crystal	space group	theory	vibrational free energy (50 K) [meV/atom]	vibrational free energy (100 K) [meV/atom]	vibrational free energy (200 K) [meV/atom]	vibrational free energy (298 K) [meV/atom]	vibrational free energy (600 K) [meV/atom]	vibrational free energy (1000 K) [meV/atom]
TlCuPO₄	No. 15	r2SCAN meta-GGA	75	72	58	37	-62	-246
MnTa2O6	Pbcn	r²SCAN+U	68	67	58	41	-45	-214
Co(BF₄)F	No. 15	r²SCAN+U	75	73	61	41	-52	-229
rock-salt CsF	Fm-3m	r2SCAN meta-GGA	18	10	-21	-63	-237	-528
LaY3S6	P21/m	r2SCAN meta-GGA	35	32	16	-11	-135	-360
BaNiIrO₆	No. 149	r²SCAN+U	69	67	57	40	-48	-219
Mg₂ZnTe₃	No. 9	r²SCAN+rVV10	27	21	-4	-39	-190	-450
Sc2Te5O13	P-1	r²SCAN+rVV10	63	62	51	33	-60	-238
Y₂SnTe₄	No. 12	r²SCAN+rVV10	17	9	-21	-63	-237	-528
CaMgSn	No. 189	r2SCAN meta-GGA	28	24	3	-28	-168	-414
monoclinic LiYO2	P21/c	r2SCAN meta-GGA	64	63	55	40	-44	-211
LaY2In3Te6	C2/m	r²SCAN+rVV10	14	5	-28	-74	-257	-561
monoclinic Cu₂GeS₃	-	r2SCAN meta-GGA	38	35	18	-9	-133	-355
YHf3N4	P63/mmc	r2SCAN meta-GGA	59	57	46	28	-67	-248
Gd(SeO₃)Cl	No. 62	r2SCAN meta-GGA	55	51	35	11	-102	-307
Sr5Cr3O12F	P21	r²SCAN+U	61	58	45	24	-79	-270
CsMnF₄·2H₂O	No. 15	r²SCAN+U	139	136	124	106	18	-145
BaFe₂As₂	No. 139	r2SCAN meta-GGA	28	23	2	-31	-174	-423
RbBS₂	No. 167	r²SCAN+rVV10	55	49	29	1	-125	-347
MgCoGe₂O₆	No. 2	r²SCAN+U	74	73	66	52	-25	-182
CaV2(PO4)3	C2	r²SCAN+U	90	89	82	68	-5	-153
Y2(CO3)3	I213	r2SCAN meta-GGA	107	106	96	81	4	-146
hcp Al	-	r2SCAN meta-GGA	41	40	27	5	-104	-308
Sc₄ZrN₄	No. 87	r2SCAN meta-GGA	65	64	58	44	-36	-197
monoclinic LuNiO₃	-	r²SCAN+U	64	63	54	38	-48	-218
Ca₃In₂P₄	No. 58	r2SCAN meta-GGA	35	31	14	-13	-140	-367
MgAs₂	No. 98	r2SCAN meta-GGA	33	29	10	-19	-150	-384
Mg₂In	No. 189	r2SCAN meta-GGA	27	22	0.0	-34	-179	-431
La₄Ge₃	No. 220	r2SCAN meta-GGA	19	12	-16	-56	-223	-504
Mn₃Fe₂Ge₃	No. 193	r2SCAN meta-GGA	34	31	15	-13	-138	-363
LiB₁₃C₂	No. 74	r2SCAN meta-GGA	131	131	129	125	87	-9
Ca₄SiP₄	No. 137	r2SCAN meta-GGA	41	38	24	1	-114	-324